Computed values

NbPtAl intermetallic [No. 189]
functional: PET-OMAD-S (machine-learned potential)
B_0: 187 GPa

Ag₄Mg₅Ga intermetallic [No. 123]
functional: DFT-PBEsol
mean atomic volume: 17.9 Å³ per atom

LiScAuIn [F-43m]
functional: PET-OMat-S (machine-learned potential)
lowest optical phonon frequency at Γ (imaginary shown as negative): 125.2 cm⁻¹
directionally averaged lattice thermal conductivity κ_L at room temperature: 4.385 W/mK
average κ_L at room temperature (isotopically pure): 4.427 W/mK

hafnium nickel silicide (HfNi₉Si₂) [No. 123], neutral V_{Si} defect, 48-atom cell
functional: DFT-PBEsol
D(E) averaged from about 0.4 eV below to about 0.4 eV above E_F: 0.768 states/eV per atom

trigonal HfSe₂(0001) covered by trigonal SnSe₂(0001)
functional: r2SCAN+rVV10 with HSE06 band edges
valence-band offset (SnSe₂ minus HfSe₂): -0.52 eV
conduction-band offset (SnSe₂ minus HfSe₂): -0.25 eV

strontium calcium nitride (SrCaN₂) [No. 12]
functional: DFT-r2SCAN
calculated E_g: 0.72 eV

Au₂Bi intermetallic [No. 227]
functional: r2SCAN with spin–orbit coupling
remark: The undoped crystal's own electrons and holes change the coefficient by 10 μV/K or more up to 10²¹ per cm³ at 300 K, up to 10²¹ at 600 K and up to 10²¹ at 900 K, and the second set's often at heavier doping and lower temperature too. Those values, of which some even have their sign reversed, hang on the overlap, and on giving electrons and holes the same relaxation time. r2SCAN can close a real gap
undoped Seebeck coefficient α at room temperature (scattering rate ∝ DOS): -3 μV K⁻¹
undoped Seebeck coefficient α at 600 K (scattering rate ∝ DOS): -7 μV K⁻¹
undoped Seebeck coefficient α at 900 K (scattering rate ∝ DOS): -12 μV K⁻¹

Cu15In4 [P4/mmm]
functional: BLYP
D(E) averaged from about 0.4 eV below to about 0.4 eV above E_F: 0.308 states/eV per atom

Ho₄Co₃Ga₁₆ intermetallic [No. 123]
functional: DFT-r2SCAN
ε_2^inter(0.5 eV): 34
ε_2^inter(0.75 eV): 31
ε_2^inter(1 eV): 41
ε_2^inter(1.25 eV): 38
ε_2^inter(1.5 eV): 37
ε_2^inter(2 eV): 30

bismuth titanium oxide (Bi₂TiO₅) [No. 36]
functional: DFT-HSE06
calculated E_g: 3.92 eV

tantalum tungsten molybdenum silicide (TaW₂MoSi₈) [No. 47]
functional: r2SCAN+D3(BJ)
formation energy: -0.43 eV per atom

strontium arsenide (SrAs₂) [No. 11]
functional: DFT-PBEsol
formation energy: -0.77 eV per atom